| crystal | symmetry | case | theory | electronic heat capacity coefficient γ [mJ/(mol K²)] | observed |
|---|---|---|---|---|---|
| Ru2IrO6 | #164 | +1.6% biaxial strain in the (0001) plane, other dimensions held | PBEsol+DMFT | 10.035 | - |
| VSTe | P3m1 | on the lattice of SnSTe | PBEsol+DMFT | 52.47 | - |
| LaFe2Si | #166 | - | PBEsol+DMFT | 73.96 | - |
| V2Ta3 | R-3m | - | PBEsol+DMFT | 22.345 | - |
| Mo2Co4PtGeSi4 | #107 | - | PBEsol+DMFT | 41.08 | - |
| TiAuAl | #71 | - | PBEsol+DMFT | 8.040 | - |
| VFeRhPt | #47 | -0.5% uniaxial strain along [001] | PBEsol+DMFT | 30.364 | - |
| V2CGe | #194 | - | PBEsol+DMFT | 8.128 | Sommerfeld coefficient = 19 mJ/(mol K²) (MAX phase, low-temperature heat capacity) |
| ZrTi5O6 | #189 | - | PBEsol+DMFT | 2.77 | - |
| ZrCo5 | #191 | - | PBEsol+DMFT | 62.46 | - |
| Mg2Ni3Si Laves phase | - | - | PBEsol+DMFT | 6.558 | - |
| Sn2VMo2Se10 | #164 | - | PBEsol+DMFT | 39.11 | - |
| VP4 | #12 | - | PBEsol+DMFT | 7.535 | - |
| Ta2CoAl3 | #166 | -0.5% uniaxial strain along [11-20] | PBEsol+DMFT | 13.944 | - |
| Ti2WCu6 | #191 | at 4.5 GPa | PBEsol+DMFT | 8.676 | - |
| Zr2NbSb | #123 | - | PBEsol+DMFT | 6.296 | - |